MgPt2Si (P63/mmc, no. 194) / r2SCAN meta-GGA / total magnetic moment: 0.00 μB per formula unit
BaBi2Mg (I4/mmm, no. 139) / r2SCAN+rVV10 / total spin moment: 0.00 μB per formula unit
KMo2AsTe (P-6m2) / r2SCAN+rVV10 / total spin moment per formula unit: 0.00 μB
potassium monoxide (P-3m1, no. 164) / HSE06+D3 / magnetic moment: 0.00 μB per formula unit